crystal & symmetry & functional & ion-clamped dielectric constant within the independent-particle approximation (IPA) & abs. coeff. (589 nm) [per μm] \\
\hline
Ba$_{2}$CuO$_{3}$ & P4$_{2}$/mmc & r2SCAN+U with independent particles and r2SCAN+U's gap & 5.62 & 11.61 \\